Computed values

Compound & Symmetry & Functional & Cell volume V (hexagonal axes, 84 atoms) [Å³] \\
\hline
Ra3Mo2O9 & R-3c & r2SCAN+U & 1318 \\